Calculated properties

With r2SCAN, we obtain for Co4Pt (I4/m) a highest pure quadrupole resonance frequency of cobalt of 1.39 MHz.